compound	theory	remark	total magnetic moment per atom [μB per atom]
perovskite SmCrO3	PBE+D3	in its own antiferromagnetic order; 4f moments left out	0.0